{"compound": "CuAgC", "space_group": "P-3m1, #164", "method": "r2SCAN", "cell volume (Z = 2) [Å³]": 76.08}
{"compound": "Ba2CaAu", "space_group": "R3m, #160", "method": "r2SCAN", "cell volume (hexagonal axes, Z = 3) [Å³]": 574.8}